r2SCAN+rVV10 gives lead phosphate in C2, no. 5 a calculated energy band gap of 3.89 eV.
DFT (LDA) predicts that Nb2HfCN2 in I4/mmm, no. 139 has a V/N of 10.8 Å^3/atom.